trigonal HgReCl6 (#163) / r²SCAN+rVV10 / stabilisation energy of spiral magnetic order with respect to the lowest-energy collinear order: 4.2 meV per magnetic atom / turn angle per unit length of the magnetic spiral: 370 ° per nm / spin-spiral period: 10 Å / departure from collinearity between the closest mutually rotated neighbouring moments in the spiral: 12 degrees
MnInF3 (Pm-3m) / r²SCAN+U / stabilisation energy of spiral magnetic order with respect to the lowest-energy collinear order: 0.0 meV per magnetic atom / relative reduction in the energy cost of a spin twist due to competing magnetic couplings: 10 % / departure from collinearity between the closest mutually rotated neighbouring moments in the spiral: 0.00 degrees / turn angle per unit length of the magnetic spiral: 0 ° per nm
monoclinic Fe2W2O9 (#11) / r²SCAN / stabilisation energy of spiral magnetic order with respect to the lowest-energy collinear order: 0.0 meV per magnetic atom / turn angle per unit length of the magnetic spiral: 0 ° per nm / departure from collinearity between the closest mutually rotated neighbouring moments in the spiral: 0.00 degrees
tetragonal HfW4O12 (#139) / r²SCAN+U / stabilisation energy of spiral magnetic order with respect to the lowest-energy collinear order: 0.0 meV per magnetic atom / relative reduction in the energy cost of a spin twist due to competing magnetic couplings: 20 % / departure from collinearity between the closest mutually rotated neighbouring moments in the spiral: 0.00 degrees / turn angle per unit length of the magnetic spiral: 0 ° per nm